compound & space group & theory & result \\
\hline
LiFe$_2$O$_2$(PO$_4$) & C222, #21 & r2SCAN+U & max. atomic moment 3.96 Bohr magnetons; magnetization 0.00 T; E(lowest non-FM order) − E(FM) -155 meV per magnetic atom \\
MnSbS$_2$Br & C2/m, #12 & r2SCAN+rVV10 & max. atomic moment 4.38 Bohr magnetons; magnetization 0.00 T; E(lowest non-FM order) − E(FM) -28 meV per magnetic atom \\
CrOsP & Pnma, #62 & r2SCAN & max. atomic moment 2.98 Bohr magnetons; magnetization 0.00 T; E(lowest non-FM order) − E(FM) -238 meV per magnetic atom \\
PbCoF$_6$ & R$\bar{3}$, #148 & PBEsol & max. atomic moment 0.67 Bohr magnetons; magnetization 0.10 T; Fermi-level spin polarization magnitude 100 %; E(lowest non-FM order) − E(FM) 16 meV per magnetic atom \\
Cs$_3$MnBr$_5$ & Cmcm, #63 & r2SCAN+rVV10 & max. atomic moment 4.39 Bohr magnetons; magnetization 0.00 T; E(lowest non-FM order) − E(FM) -47 meV per magnetic atom \\
Y$_2$TcO$_5$ & C2/m, #12 & r2SCAN & max. atomic moment 1.25 Bohr magnetons; magnetization 0.00 T; E(lowest non-FM order) − E(FM) -191 meV per magnetic atom \\
MnFeF6 & P-421m & r2SCAN+U & max. atomic moment 4.06 Bohr magnetons; magnetization 0.00 T; E(lowest non-FM order) − E(FM) -48 meV per magnetic atom \\
UMnSbN & P4/nmm & r2SCAN & max. atomic moment 3.95 Bohr magnetons; magnetization 0.00 T; Fermi-level spin polarization magnitude 0.0 %; E(lowest non-FM order) − E(FM) -129 meV per magnetic atom \\